1. GaPtCoU2 (space group Pmc21, #26): DFT-LDA DOS near E_F (about ±0.2 eV) 1.716 states/eV per atom, max. atomic spin moment m_s 0.000 μB
2. IrY2Si2 (space group P4/mbm, #127), (100) surface, thickness t = 9.7 Å: HISS+SOC DOS near E_F (about ±0.2 eV) 0.479 states/eV per atom
3. Zn2PdTi (space group F-43m, #216): r²SCAN DOS near E_F (about ±0.2 eV) 0.472 states/eV per atom, ⟨v_F⟩ 3.344 10⁵ m/s, ħω_p (directional average) 3.135 eV, orientation-averaged ρλ product 18.82 10⁻¹⁶ Ω m²
4. NbWCr2 (space group Fm-3m): DFT-LDA DOS near E_F (about ±0.2 eV) 0.617 states/eV per atom, ⟨v_F⟩ 5.278 10⁵ m/s, Voigt–Reuss–Hill shear modulus 107.3 GPa, VRH-averaged elastic modulus E 285.1 GPa, elastic modulus C11 497.8 GPa, elastic modulus C12 164.8 GPa
5. RhNi3Cu4 (space group I4/mmm): r2SCAN+rVV10 DOS near E_F (about ±0.2 eV) 1.177 states/eV per atom, near-E_F spin polarization -70.91 %, max. atomic spin moment m_s 0.728 μB
6. Ti4N (space group Pm-3m, #221): MVS DOS near E_F (about ±0.2 eV) 0.949 states/eV per atom
7. NiIn2 (space group Fm-3m), on the lattice of AuIn2: MS2 DOS near E_F (about ±0.2 eV) 0.534 states/eV per atom, ⟨v_F⟩ 8.525 10⁵ m/s, max. atomic spin moment m_s 0.000 μB
8. PdMn2Hf3 (space group P4/mmm, #123): r²SCAN DOS near E_F (about ±0.2 eV) 0.384 states/eV per atom
9. HfPdAl2 (space group P4/mmm), on the lattice of HfPdGa2: rev-vdW-DF2 DOS near E_F (about ±0.2 eV) 0.413 states/eV per atom, ⟨v_F⟩ 6.171 10⁵ m/s
10. rock-salt YSb (space group Fm-3m): HSE DOS near E_F (about ±0.2 eV) 0.098 states/eV per atom
11. PtRu6Rh (space group P-6m2, #187), with the lattice vectors of RhCo6Pt: DFT-LDA DOS near E_F (about ±0.2 eV) 0.779 states/eV per atom
12. AlNiCo2 (space group P4/mmm, #123), uniaxially strained by -2% along [110]: mBEEF DOS near E_F (about ±0.2 eV) 0.474 states/eV per atom, ⟨v_F⟩ 3.082 10⁵ m/s, near-E_F spin polarization -54.18 %, max. atomic spin moment m_s 1.595 μB, strain energy E_s 5.479 meV per atom, longitudinal stress in uniaxial tension (+) or compression (−) -8.021 GPa
13. Pd4Sn (space group Fdd2), (100) surface, 7.2 Å film: GGA-PBEsol (remark: doubtful: the cells may differ in a second way, such as a distortion that only some of them made, so their differences needn't come from the stated change) DOS near E_F (about ±0.2 eV) 0.496 states/eV per atom
14. YLa2Ag (space group P4mm, #99), with the lattice vectors of MgLa2Y: GGA-PBEsol DOS near E_F (about ±0.2 eV) 1.434 states/eV per atom, ⟨v_F⟩ 2.804 10⁵ m/s, ħω_p (directional average) 3.862 eV, intraband plasma frequency ω_p (E ∥ ab) 4.086 eV, c-axis Drude plasma frequency 3.372 eV, orientation-averaged ρλ product 11.37 10⁻¹⁶ Ω m²
15. Ni4Co5 (space group I4/mmm, #139), sheared by +2.25% between the [001] and [110] axes: BEEF-vdW DOS near E_F (about ±0.2 eV) 1.005 states/eV per atom, near-E_F spin polarization -71.18 %, max. atomic spin moment m_s 1.661 μB
16. ZnCo2Ge (space group P4/mmm, #123): HSE DOS near E_F (about ±0.2 eV) 0.383 states/eV per atom, ⟨v_F⟩ 2.659 10⁵ m/s
17. ZnRh2Ir (space group I4/mmm, #139): r2SCAN+rVV10 DOS near E_F (about ±0.2 eV) 0.675 states/eV per atom, ⟨v_F⟩ 3.838 10⁵ m/s
18. Co5Fe4 (space group I4/mmm, #139): rVV10 DOS near E_F (about ±0.2 eV) 0.981 states/eV per atom, near-E_F spin polarization -13.43 %, max. atomic spin moment m_s 2.468 μB
19. Fe7Co (space group Pmmm): r²SCAN DOS near E_F (about ±0.2 eV) 0.581 states/eV per atom, near-E_F spin polarization -56.57 %, Voigt–Reuss–Hill shear modulus 77.35 GPa, VRH-averaged elastic modulus E 203.1 GPa, max. atomic spin moment m_s 2.898 μB, Poisson's ratio (Hill) 0.313
20. Al2NiPt (space group I-4m2, #119): DFT-LDA DOS near E_F (about ±0.2 eV) 0.244 states/eV per atom, ⟨v_F⟩ 7.617 10⁵ m/s
21. TlAgSr2 (space group P21/m, #11): HSE DOS near E_F (about ±0.2 eV) 0.563 states/eV per atom
22. DyAl (space group Pm-3m), (110) surface, 5.0 Å film: r²SCAN DOS near E_F (about ±0.2 eV) 2.019 states/eV per atom, near-E_F spin polarization -68.86 %, max. atomic spin moment m_s 4.743 μB
23. PbSiC3 (space group R3m, #160), with the lattice vectors of GeSiC3: rMS-RPBEl DOS near E_F (about ±0.2 eV) 0.162 states/eV per atom
24. TiVTaS6 (space group P3m1), on the lattice of TiSnTaS6: GGA-PBEsol DOS near E_F (about ±0.2 eV) 0.485 states/eV per atom, near-E_F spin polarization 42.31 %, max. atomic spin moment m_s 1.472 μB